Computed values

At the PET-MAD-S 1.6+D3(BJ) (machine-learned potential) level, TaSe2H in Cm shows a unit cell volume of 134.5 Å³, a number of atoms in the cell of 8 and a volume per atom of 16.82 Å³.
At the PET-OMat-S (machine-learned potential) level, cubic CuMn₂Pb in F-43m shows a unit cell volume (Z = 4) of 261.2 Å³.
At the PBEsol level, tetragonal AlSi₂ in P4/mmm shows a unit cell volume (3 atoms) of 46.06 Å³.
According to r2SCAN, trigonal Co₂HNi₇ in P-31m has a unit cell volume of 97.10 Å³ and a number of formula units Z of 1.